AMSET without the carriers' screening of phonons (r²SCAN's bands fitted to HSE06's, with spin-orbit coupling) gives wurtzite cadmium selenide [P6_3mc] an AMSET electron drift mobility at T = 600 K of 162 cm²/Vs, a (S²σ)_max (n-type, T = 600 K, AMSET) of 3.8 μW/(cm K²), a S (AMSET, ne = 10¹⁹ cm⁻³, T = 600 K) of -141 μV/K, a maximum figure of merit zT under electron doping at 600 K using an assumed lattice thermal conductivity of 0.19, an electron drift mobility along the second-best axis at T = 600 K from AMSET of 158 cm²/Vs and an electron POP scattering rate at 600 K (undoped crystal) of 80.0 per ps.

AMSET without the carriers' screening of phonons (r²SCAN's bands fitted to HSE06's, with spin-orbit coupling) gives AgGa2AsSe2 [I-4m2] an AMSET electron drift mobility at T = 600 K of 408 cm²/Vs, a (S²σ)_max (n-type, T = 600 K, AMSET) of 7.1 μW/(cm K²), a S (AMSET, ne = 10¹⁹ cm⁻³, T = 600 K) of -130 μV/K, a maximum figure of merit zT under electron doping at 600 K using an assumed lattice thermal conductivity of 0.34, an electron drift mobility along the second-best axis at T = 600 K from AMSET of 457 cm²/Vs and an electron POP scattering rate at 600 K (undoped crystal) of 35.2 per ps.